First-principles data

Formula	Space group	Functional	Free-carrier plasma frequency [eV]	Root-mean-square Fermi velocity [×10⁵ m/s]	ρλ [×10⁻¹⁶ Ω m²]	Minimum plasma frequency [eV]	Maximum plasma frequency [eV]	Resistivity–mean free path product along the best axis [×10⁻¹⁶ Ω m²]
ordered Mg0.5Zn0.5Au	I-4m2	r2SCAN	6.86	12.5	13.5	5.53	7.43	12.0
Sr2Cu4GaGe3	P-4m2	r2SCAN	5.40	7.18	12.5	4.57	5.77	10.9
La2Pd5Sn2	P4/mmm	r2SCAN	4.07	5.40	17.6	4.05	4.12	16.6
Mg5Pt2Bi2	Cmce	r2SCAN	3.20	5.54	28.8	3.04	3.40	26.0